{"compound": "TiCd2", "space_group": "P6/mmm", "method": "r2SCAN meta-GGA", "conventional cell volume [Å³]": 58.96, "number of formula units Z": 1}
{"compound": "GdBrCl2", "space_group": "Cmcm", "method": "r2SCAN+rVV10", "cell volume V [Å³]": 405.8, "number of formula units Z": 4}